formula  space group  method  volume [Å³/atom]
In8As7P  F-43m  r2SCAN+rVV10  27.8
BaCdAgGe2  I-4m2  r2SCAN+D3(BJ)  23.4